When Zn3Cu3Ni2 in P-62m is calculated with DFT-r2SCAN, the energy above hull (E_hull) is 100 meV atom⁻¹, the cohesive energy is 3.24 eV per atom, the DOS(EF) is 0.33 per eV per atom, the bare linear specific-heat coefficient γb is 6.16 mJ/(mol K²) and the theoretical density is 8.63 g/cm3.
When Ba2GeBiAs in P21/m is calculated with r²SCAN+rVV10, the energy above hull (E_hull) is 62 meV atom⁻¹, the cohesive energy is 3.76 eV per atom, the DOS(EF) is 0.13 per eV per atom, the bare linear specific-heat coefficient γb is 1.50 mJ/(mol K²), the theoretical density is 5.78 g/cm3 and the formation energy per atom including spin-orbit coupling is -0.937 eV per atom.